Simulation summary

delafossite CuScO2 (space group R-3m), temperature: 300, grain: 20 | Boltzmann equation in r²SCAN+U | directionally averaged κ<sub>L</sub> at room temperature (BTE, r2SCAN+U): 23.82 W/m-K | lattice thermal conductivity along the least conductive direction at room temperature (BTE, r2SCAN+U): 19.96 W/m-K | mean phonon Γ/ω at room temperature (r2SCAN+U BTE): 1.66 % | wave-like tunneling fraction of the lattice thermal conductivity at room temperature from the Boltzmann transport equation with r2SCAN+U: 0.64 % | κ<sub>l</sub>,avg at room temperature and grain size d = 20 nm from r²SCAN+U: 8.0 W/m-K
orthorhombic Sm<sub>12</sub>Ni<sub>27</sub>Sb<sub>20</sub> (space group Pmm2) | r²SCAN+rVV10 | formation energy per atom: -0.68 eV per atom
tetragonal TiRh<sub>6</sub>Ge (space group P4/mmm) | r2SCAN meta-GGA | ε″ (interband, 3 eV): 24 | ε″ (interband, 5 eV): 7.3
monoclinic NH<sub>4</sub>V(NH<sub>3</sub>)O(PO<sub>4</sub>) (space group P2<sub>1</sub>) | r²SCAN+U+rVV10 | stiffness matrix element C<sub>11</sub>: 67.0 GPa | stiffness matrix element C<sub>12</sub>: 36.8 GPa | stiffness matrix element C<sub>13</sub>: 37.6 GPa | stiffness matrix element C<sub>22</sub>: 90.2 GPa | stiffness matrix element C<sub>23</sub>: 30.3 GPa | stiffness matrix element C<sub>33</sub>: 62.0 GPa
cubic La(111) grown on monoclinic ZrO<sub>2</sub>(110) | r²SCAN+rVV10 | shortest nearest-neighbour distance across the interface: 2.43 Å | interface dipole (ID): 1.15 eV
monoclinic ordered MgGa<sub>1.5</sub>Al<sub>0.5</sub>O<sub>4</sub> (space group C2/m), neutral O vacancy (next to 2 Ga and 2 Mg), 28-atom cell, from the pure elements | r²SCAN+rVV10 | E<sub>f</sub>: 5.58 eV
orthorhombic ZrMoPt<sub>4</sub> (space group Pmmm) | PET-MAD-S 1.6 (machine-learned potential) (remark: without LO-TO splitting) | top zone-centre optical mode: 200 cm-1
rock-salt TbAs(100) grown on tetragonal SrNb<sub>4</sub>O<sub>6</sub>(001), coincidence cell 2 | r²SCAN+rVV10 | work of separation (WoS): 1.01 J m-2 | shortest nearest-neighbour distance across the interface: 2.56 Å | V<sub>CPD</sub>: 1.04 eV
tetragonal CoPt(001) grown on orthorhombic SrCO<sub>3</sub>(100) | r²SCAN+rVV10 (remark: this method failed a lab check: work of separation) | work of separation (WoS): 1.08 J m-2
monoclinic CeBiFe<sub>2</sub>O<sub>6</sub> (space group Pc) | r²SCAN+U | magnetization: 0.096 T
triclinic Cu<sub>4</sub>NiSi<sub>2</sub>S<sub>7</sub> (space group P1) | r2SCAN meta-GGA | vibrational contribution to the free energy at 50 K: 45 meV/atom | vibrational contribution to the free energy at 100 K: 42 meV/atom | vibrational contribution to the free energy at 200 K: 27 meV/atom | vibrational contribution to the free energy at 298 K: 3 meV/atom | vibrational contribution to the free energy at 600 K: -110 meV/atom | vibrational contribution to the free energy at 1000 K: -319 meV/atom
m-hafnium dioxide, complex of a H interstitial and Ba at the Hf position | HSE06 hybrid DFT (remark: the host may rearrange around Ba_Hf–H_i(+1); shallow levels aren't counted) | maximum stable charge: 1 e
Cr8Ir (space group I4/mmm) | r2SCAN meta-GGA | Cr 3d electron count per atom (filled states): 5.0 | DOS-weighted average of E − E<sub>F</sub> over occupied Cr 3d states: -2.58 eV | Ir 5d electron count per atom (filled states): 8.0 | DOS-weighted average of E − E<sub>F</sub> over occupied Ir 5d states: -3.66 eV
a-(TiO<sub>2</sub>)<sub>0.588</sub>(Ta<sub>2</sub>O<sub>5</sub>)<sub>0.176</sub>(ZrO<sub>2</sub>)<sub>0.235</sub> | r²SCAN+rVV10 (remark: a learned potential made the glass; this method failed its lab check; its conductivities tend to be low) | Allen-Feldman thermal conductivity at 600 K: 1.08 W/m-K
Na[B(OH)3][B3O3F2(OH)2] (space group P-1) | HSE06 hybrid DFT | computed energy gap: 8.14 eV
tetragonal Fe<sub>4</sub>RuIr<sub>5</sub> (space group P4/mmm) | r2SCAN meta-GGA | formation energy per atom: -0.14 eV per atom
orthorhombic Cu<sub>2</sub>ZnTiSe<sub>4</sub>(120) surface (space group Pmn2<sub>1</sub>) | r2SCAN meta-GGA | specific surface energy: 0.25 J m-2
tetragonal Pb<sub>2</sub>ZrTiO<sub>6</sub>(100) [perovskite (110)] grown on perovskite SrBiO<sub>3</sub>(010) | r²SCAN+rVV10 | shortest nearest-neighbour distance across the interface: 2.01 Å
hexagonal ordered W<sub>0.25</sub>Mo<sub>0.75</sub>Te<sub>0.5</sub>Se<sub>1.5</sub> (space group P-6m2), at 300 K | r²SCAN+rVV10 | median mean free path of heat carriers: 120 nm | median group velocity v<sub>g</sub> of the heat carriers: 2.6 km s⁻¹ | median relaxation time of heat-carrying phonons: 40 ps
C5H4O2N4 (space group P-1) | r²SCAN+rVV10 | C 2p electron count per atom (filled states): 2.1 | barycentre of the filled part of the C 2p band referenced to the valence band edge E<sub>v</sub>: -6.14 eV | H 1s electron count per atom (filled states): 0.6 | barycentre of the filled part of the H 1s band referenced to the valence band edge E<sub>v</sub>: -7.43 eV | O 2p electron count per atom (filled states): 4.6 | barycentre of the filled part of the O 2p band referenced to the valence band edge E<sub>v</sub>: -3.83 eV
tetragonal Ti<sub>4</sub>NbMn<sub>5</sub> (space group P4/mmm) | r²SCAN with spin–orbit coupling | magnetization due to electron spin: 0.32 T
a-(HfO<sub>2</sub>)<sub>0.54</sub>(SrO)<sub>0.46</sub> | r²SCAN+rVV10 (remark: a learned potential made the glass) | harmonic c<sub>V</sub> at 500 K: 0.359 J g⁻¹ K⁻¹ | harmonic c<sub>V</sub> at 600 K: 0.369 J g⁻¹ K⁻¹
Hg2CdSe3 (space group Cc), Se vacancy, site 4a at 0.37 0.42 0.12 | r²SCAN+rVV10 with HSE06 band edges (remark: further charges may be stable) | (+2/+1) charge transition level above the VBM: 0.36 eV | (+2/+1) charge transition level below the CBM: 0.01 eV | (+1/0) charge transition level above the VBM: 0.37 eV | (+1/0) charge transition level below the CBM: 0.00 eV
NdCrB4 (space group Pbam), (211) surface | r2SCAN meta-GGA | specific surface energy: 2.28 J m-2
triclinic BaH<sub>2</sub>SiP<sub>4</sub>O<sub>14</sub> (space group P-1) | r2SCAN meta-GGA | magnitude of the H quadrupole coupling constant: 0.162 MHz | highest H NQR frequency: 0.126 MHz | main component V<sub>zz</sub> of the EFG tensor at Si: -0.45 ×10²¹ V/m² | Si quadrupolar asymmetry parameter η<sub>Q</sub>: 0.71
La5Mg8Sn8 (space group C2/m) | r2SCAN meta-GGA | DOS(E<sub>F</sub>): 0.32 per eV per atom
orthorhombic Pt<sub>5</sub>Ga<sub>2</sub>Al (space group Pbam) | r2SCAN meta-GGA | DOS(E<sub>F</sub>) (with SOC): 0.28 per eV per atom
KSr2Ta4Ru8Sn4 (space group P4/mmm) | r²SCAN+rVV10 | bulk elastic modulus: 55 GPa
tetragonal Hf<sub>2</sub>TiTaN (space group P4/mmm) | r2SCAN meta-GGA | ε″ (interband, 0.5 eV): 42 | ε″ (interband, 0.75 eV): 37 | ε″ (interband, 1 eV): 30 | ε″ (interband, 1.25 eV): 28 | ε″ (interband, 1.5 eV): 26 | ε″ (interband, 2 eV): 21
tetragonal Tl<sub>2</sub>ZnF<sub>4</sub>(100) surface (space group I4/mmm), 10.3 Å film | HSE06 hybrid DFT | computed minimum direct band gap: 4.398 eV
tetragonal ZrPd (space group P4/nmm), on the lattice of TaPd | r²SCAN+SOC (remark: doubtful) | ⟨v<sub>F</sub>⟩: 3.638 10⁵ m/s
monoclinic Ag<sub>5</sub>SbO<sub>5</sub> (space group C2/m) | r²SCAN with spin–orbit coupling | spin-orbit-induced spin splitting in the valence band: 0.00 meV | spin-splitting coefficient α<sub>VB</sub>: 0.00 eV Å | energy separation of the spin-split conduction bands: 0.00 meV | spin-splitting parameter α of the conduction band: 0.00 eV Å